First-principles data

compound  space group  method  E_hull [meV atom⁻¹]  cohesive energy [eV/atom]  DOS at the Fermi level [per eV per atom]  bare electronic specific heat coefficient γ [mJ/(mol K²)]  crystallographic density Dx [g/cm3]  DFT+SOC formation energy [eV/atom]
intermetallic Ag2In8Sn3  C2/m, No. 12  r2SCAN  92  2.61  0.37  11.3  7.13  0.061